Simulation summary

Os2TaGa (Fm-3m) by r2SCAN+rVV10 => unit cell volume 236.5 Å³, number of formula units Z 4